First-principles data

## Fe2Co5Ni (#139)
EAM (force field) results
G_Hill: 53.71 GPa
Young's modulus (Voigt–Reuss–Hill average): 145.0 GPa
C11: 269.4 GPa
C12: 66.54 GPa
C13: 147.5 GPa
C33: 186.5 GPa

## SnPb2O6 (#12)
PBEsol results
G_Hill: 30.64 GPa
Young's modulus (Voigt–Reuss–Hill average): 82.17 GPa
highest zone-center phonon frequency of the computed cell: 669.4 cm^-1
formation energy referenced to the C2/m phases of PbO2 and SnO2: 3.833 meV per atom
ν_VRH: 0.341
polycrystalline longitudinal sound velocity: 3.928 km/s

## BaSrAuSb (#216)
MACE-MPA-0 (machine-learned potential) results
G_Hill: 15.10 GPa
Young's modulus (Voigt–Reuss–Hill average): 38.23 GPa
C11: 58.26 GPa
C12: 11.72 GPa
C44: 11.22 GPa
ν_VRH: 0.266

## ordered Zn0.5Cd0.5S0.5Se0.25Te0.25 (#38)
PET-OMat-S (machine-learned potential) results
G_Hill: 20.56 GPa
Young's modulus (Voigt–Reuss–Hill average): 54.22 GPa
ν_VRH: 0.318
polycrystalline longitudinal sound velocity: 3.947 km/s
vt (polycrystal): 2.038 km/s
elastic Debye temperature θD: 228.6 K

## TlLiCa3O4 (Cm)
MACE-MPA-0 (machine-learned potential) results
G_Hill: 22.32 GPa
Young's modulus (Voigt–Reuss–Hill average): 55.16 GPa
ν_VRH: 0.236
polycrystalline longitudinal sound velocity: 3.900 km/s
vt (polycrystal): 2.293 km/s
elastic Debye temperature θD: 293.2 K

## Li4YSc3Te8 (#12)
PET-OMat-S (machine-learned potential) results
G_Hill: 25.69 GPa
Young's modulus (Voigt–Reuss–Hill average): 63.89 GPa
ν_VRH: 0.243
polycrystalline longitudinal sound velocity: 3.906 km/s
vt (polycrystal): 2.275 km/s
elastic Debye temperature θD: 251.7 K

## CaAl2As2 (#166)
PBEsol results
G_Hill: 39.24 GPa
Young's modulus (Voigt–Reuss–Hill average): 97.16 GPa
C11: 124.7 GPa
C12: 30.53 GPa
C13: 34.86 GPa
C33: 107.4 GPa

## Sc2As (#129)
PET-MAD-S 1.6 (machine-learned potential) results
G_Hill: 51.23 GPa
Young's modulus (Voigt–Reuss–Hill average): 125.7 GPa
C11: 120.5 GPa
C12: 53.96 GPa
C13: 38.43 GPa
C33: 197.1 GPa

## Ir4Cu3Al (#139)
PET-OMAD-S (machine-learned potential) results
G_Hill: 88.39 GPa
Young's modulus (Voigt–Reuss–Hill average): 236.8 GPa
C11: 406.6 GPa
C12: 114.5 GPa
C13: 218.3 GPa
C33: 296.2 GPa

## Ti5N4 (#87)
MACE-MPA-0 (machine-learned potential) results
G_Hill: 145.8 GPa
Young's modulus (Voigt–Reuss–Hill average): 356.6 GPa
C11: 398.0 GPa
C12: 110.6 GPa
C13: 115.9 GPa
C33: 456.6 GPa
experimental value: TiN0.8 (alloy, Fm-3m): Young's modulus 408 GPa (film, 298 K, approximate composition, 5 um magnetron-sputtered coating on steel, nanoindentation)